Simulation summary

Within r²SCAN, antiperovskite Sr₃SnO [Pm-3m] is found to have a volume of the unit cell of 136.8 Å³, a number of atoms in the cell of 5 and a volume per atom of 27.36 Å³.

Within r2SCAN+rVV10, MgCd₂O₃ [Imm2] is found to have a volume of the unit cell of 173.8 Å³ and a number of formula units Z of 2.

K3SmGa3B12S12I [P6322] was studied in r2SCAN0, where its volume of the unit cell equals 1338 Å³ and its number of atoms in the cell equals 64.

Within PBE, ZnSiN₂ [P2₁/c] is found to have a volume of the unit cell (Z = 4) of 178.8 Å³.

Within PBEsol, Zr₄C₃N [Pm-3m] is found to have a volume of the unit cell (Z = 1) of 99.93 Å³.

NiCuAl2 [P4/mmm] was studied in revPBE, where its volume of the unit cell (4 atoms) equals 51.17 Å³.

Within PET-MAD-S 1.6 (machine-learned potential), Heusler ScPd₂Pb is found to have a volume of the unit cell of 292.8 Å³, a number of atoms in the cell of 16 and a volume per atom of 18.30 Å³.

Within SevenNet-l3i5 (machine-learned potential), HfSiO₄ [I-4m2] is found to have a volume of the unit cell (Z = 2) of 138.3 Å³.

Within HSE06, ordered MgZn₀.₇₅Cd₀.₂₅In [P-43m] is found to have a volume of the unit cell (12 atoms) of 275.9 Å³.

NaLiSe [Pnma] was studied in HSE06, where its volume of the unit cell equals 234.0 Å³, its number of atoms in the cell equals 12 and its volume per atom equals 19.50 Å³.

IrAl₃₁Sb₈As₂₄ [R3m] was studied in r2SCAN+rVV10, where its volume of the unit cell (hexagonal axes) equals 4646 Å³ and its number of atoms in the cell equals 192.

Sn₂SeS [P4/mmm] was studied in PET-OMat-S (machine-learned potential), where its volume of the unit cell equals 105.5 Å³, its number of formula units Z equals 1 and its volume per atom equals 26.38 Å³.

Within r2SCAN+rVV10, KMnO₄ [P2₁/c] is found to have a volume of the unit cell of 380.2 Å³ and a number of atoms in the cell of 24.

Within r²SCAN, TiMnFeCo [F-43m] (remark: doubtful) is found to have a volume of the unit cell (Z = 4) of 200.7 Å³ and a volume per atom of 12.54 Å³.

Within WC, HgHf₂Ti [P4/mmm] is found to have a volume of the unit cell of 78.38 Å³ and a number of formula units Z of 1.

Within PET-MAD-S 1.6 (machine-learned potential), TaGe2 [P6222] is found to have a volume of the unit cell (9 atoms) of 143.3 Å³.

Within HSE06, Ti2Mo5 [C2/m] is found to have a volume of the unit cell (14 atoms) of 216.4 Å³.

Within r2SCAN+rVV10, LaBi₂I₅ [P2₁/m] is found to have a volume of the unit cell (16 atoms) of 650.1 Å³ and a volume per atom of 40.63 Å³.

Zr₃S₄Se₂ [P3m1] was studied in rev-vdW-DF2, where its volume of the unit cell equals 209.7 Å³ and its number of formula units Z equals 1.

Within r²SCAN, YPO₄ [P-62m] is found to have a volume of the unit cell (Z = 3) of 226.8 Å³.

Within r²SCAN, MgAu3In5 [C2/c] is found to have a volume of the unit cell of 832.7 Å³ and a number of atoms in the cell of 36.

Within EAM (force field), FePt₃Cu₂ [Cmmm] is found to have a volume of the unit cell (24 atoms) of 307.6 Å³.

WMo6 [C2/m] was studied in PBEsol, where its volume of the unit cell equals 215.6 Å³, its number of atoms in the cell equals 14 and its volume per atom equals 15.40 Å³.

GaCmI [P-3m1] was studied in r2SCAN+rVV10, where its volume of the unit cell equals 178.1 Å³ and its number of atoms in the cell equals 6.

Within HSE06, CuPtNi₂Al₂ [Amm2] is found to have a volume of the unit cell of 150.6 Å³ and a number of atoms in the cell of 12.

GaAl₃SbAs₃ [P3m1] was studied in HISS+SOC, where its volume of the unit cell equals 193.0 Å³ and its number of formula units Z equals 1.

Within r²SCAN, LaBiMnO₆ [P-31c] is found to have a volume of the unit cell (Z = 2) of 249.3 Å³.

Within r2SCAN+rVV10, C₁₂H₁₆CdN₂O₁₀ [P-1] is found to have a volume of the unit cell (Z = 1) of 362.4 Å³.

Na₂V₂Br₅Cl [Amm2] was studied in r2SCAN+rVV10 (remark: not the ground state), where its volume of the unit cell equals 567.2 Å³, its number of formula units Z equals 2 and its volume per atom equals 28.36 Å³.

BaAgSbSe₃ [P2₁/m] was studied in r²SCAN, where its volume of the unit cell equals 340.8 Å³ and its number of formula units Z equals 2.

Ba₂Ni₂Ga [P-3m1] was studied in r2SCAN+rVV10, where its volume of the unit cell (Z = 1) equals 141.3 Å³.

bcc K was studied in PET-OMAD-S (machine-learned potential), where its volume of the unit cell (2 atoms) equals 141.2 Å³.